YC12I in P3, #143 | r²SCAN+rVV10 | mass density 3.48 g/cm3 | atomisation energy per atom 7.20 eV per atom | density of states at the Fermi level 0.099 per eV per atom
Ba5Ni5O14 in P-3m1, #164 | r²SCAN+U | mass density 6.08 g/cm3 | decomposition energy ΔE_d (compound minus competing phases) 86 meV/atom
CuGaSe2 in R-3m, #166 | MACE-MPA-0 (machine-learned potential) | formation enthalpy -0.22 eV per atom; vs experiment: CuGaSe2 (I-42d): formation enthalpy -316.6 kJ/mol
Na2(N3)(OCN) in R3m | r2SCAN | magnetic moment per atom 0.00 μB per atom
InAl3As4 in P-43m, Ge substituting for Al, 1 in 12 | r2SCAN (remark: doubtful: it includes the strain energy of another functional's geometry) | substitution energy E_sub 2.17 eV
Li2Ni5FeO8 in Cmmm, #65 | r²SCAN+U (remark: the magnetic order is undecided) | magnetic moment per atom 0.38 μB per atom
Li4PbS4 in I-42m, #121 | r²SCAN+rVV10 | mass density 3.09 g/cm3 | decomposition energy ΔE_d (compound minus competing phases) 232 meV/atom | atomisation energy per atom 3.36 eV per atom
Ru2GeSi in P4/mmm, #123 | PBEsol | lowest zone-center optical phonon frequency (negative if imaginary) 117.6 cm⁻¹ | phonon contribution to the basal-plane electrical resistivity at 300 K 4.539 uOhm cm | c-axis ρ_e-ph at 300 K 5.849 uOhm cm | λ 0.162 | mean free path of electrons at 300 K 34.23 nm
hcp Al in P63/mmc, #194 | r2SCAN | TDDFT absorption depth at 30.4 nm 514.6 nm | TDDFT absorption depth at 58.4 nm 302.5 nm | reflectivity at 30.4 nm (TDDFT) 0.15 % | reflectivity at 58.4 nm (TDDFT) 3.6 %
Na7LiS4 in P-43m, #215 | PBEsol | formation enthalpy -1.08 eV per atom
AsPS3 in P21/c, #14, sheet, 1 layer thick | PET-OMat-S+D3(BJ) (machine-learned potential) | cleaving energy 0.31 J m⁻²
Ru3Ir in P-6m2 | PBE | DOS within ~0.2 eV of E_F 0.754 states/eV per atom | average Fermi velocity 6.156 10⁵ m/s
CaBe2P2 in P-3m1 | r²SCAN+D3(BJ) | electron band mass 0.42 m_e
LaCuSn in P63/mmc, #194 | PBE+D3 | computed band-gap energy 0.00 eV
BiSeCl in Pnma, #62 | r²SCAN+rVV10 (remark: without LO-TO splitting) | highest phonon wavenumber at q = 0 (without LO–TO splitting) 223 cm⁻¹
Rb2ZrV2O8 in P-3, #147 | r2SCAN | electron band mass 2.08 m_e
K2BrClF2 in I4mm, #107 | r²SCAN+rVV10 | volume per atom 30.2 A^3/atom
BaCa2Mg3Si3 in P4/nmm | PBE | formation enthalpy -0.41 eV per atom
Pr2Sc2As2O3 in I4/mmm | r2SCAN | volume per atom 18.6 A^3/atom
Mg3Cd3Te5S in P31m, #157 | PET-MAD-S 1.6+D3(BJ) (machine-learned potential) | shear modulus (VRH average) 13.95 GPa | Young's modulus (Voigt–Reuss–Hill average) 37.66 GPa | highest Gamma-point phonon wavenumber of the calculated cell 316.2 cm⁻¹ | ΔH_mix relative to MgCdS2 (P3m1) and MgCdTe2 (P3m1) 3.332 meV/atom
K2LiCrF6 in Fm-3m, #225 | r²SCAN+U | computed direct band gap 4.16 eV
RbBaMg3As3 in P4/nmm, #129 | r²SCAN+rVV10 | mass density 4.09 g/cm3 | decomposition energy ΔE_d (compound minus competing phases) 31 meV/atom | atomisation energy per atom 3.21 eV per atom
In2ZrBr6 in Fm-3m | r2SCAN | computed E_P at the smallest direct gap 0.00 eV
Ba2RuZn3As4 in C2/m, #12 | r2SCAN | mass density 6.40 g/cm3 | decomposition energy ΔE_d (compound minus competing phases) 145 meV/atom | atomisation energy per atom 3.31 eV per atom | density of states at the Fermi level 0.30 per eV per atom
HfPtSe4 in P-3m1, neutral Pt vacancy, 24-atom cell, from the pure elements | SevenNet-l3i5 (machine-learned potential) (remark: doubtful: it includes the strain energy of another functional's geometry) | E_form 2.23 eV
Cu2S in P4212, #90, spin-paired calculation | r²SCAN+rVV10 | mass density 5.42 g/cm3 | atomisation energy per atom 3.95 eV per atom | density of states at the Fermi level 0.03 per eV per atom; vs experiment: Cu2S (orthorhombic): density 5.6 g/cm³ (298 K); Cu2S (phase not stated): cohesive energy 3.55 eV per atom (heats of formation)
LaEu2UN4 in Fmm2, #42 | r2SCAN | mass density 9.22 g/cm3 | atomisation energy per atom 5.60 eV per atom | density of states at the Fermi level 0.57 per eV per atom
Li2TiWO6 in R3, #146 | r2SCAN | formation enthalpy -2.68 eV per atom
B11 TiAg in P4/nmm, #129, (100)-oriented surface, 8.6 Å slab | PBEsol (remark: doubtful) | DOS within ~0.2 eV of E_F 0.854 states/eV per atom
Ni3Al6Si in Fmm2, #42 | r2SCAN | mass density 4.33 g/cm3 | decomposition energy ΔE_d (compound minus competing phases) 30 meV/atom | atomisation energy per atom 4.47 eV per atom | density of states at the Fermi level 0.20 per eV per atom
KGeCl3 in P21/m | HSE06 | computed direct band gap 4.51 eV
chalcopyrite BeCN2 in I-42d, #122 | r2SCAN | mass density 3.34 g/cm3 | decomposition energy ΔE_d (compound minus competing phases) 130 meV/atom | atomisation energy per atom 5.71 eV per atom